We ran PBEsol+D3(BJ) on berndtite (SnS2) [P-3m1] (-1% equibiaxial strain in (0001)) and found that its electron effective mass is 0.36 m₀. When BAlN2 [P-4m2] is calculated with MS2, the electron effective mass is 0.41 m₀. When Li2CN2 [I4/mmm] is calculated with r²SCAN, the electron effective mass is 0.73 m₀. When zinc-blende SiC (under uniaxial strain of -1.2% in the [110] direction) is calculated with PBEsol, the electron effective mass is 0.29 m₀. As measured, unstrained SiC (zincblende, F-43m) has an electron mass of 0.31 m_e. When B2NP [P-4m2] is calculated with PBEsol (remark: doubtful: the gap is so narrow that the bands may be inverted), the electron effective mass is 0.23 m₀. We ran MS2 on MgZn3O4 [P-43m] and found that its electron effective mass is 0.21 m₀. We ran PBE on GaB2N2P [P3m1] (at the lattice parameters of AlB2N2P) and found that its electron effective mass is 0.42 m₀. When BaSe3 [P-421m] is calculated with r2SCAN+rVV10, the electron effective mass is 0.57 m₀.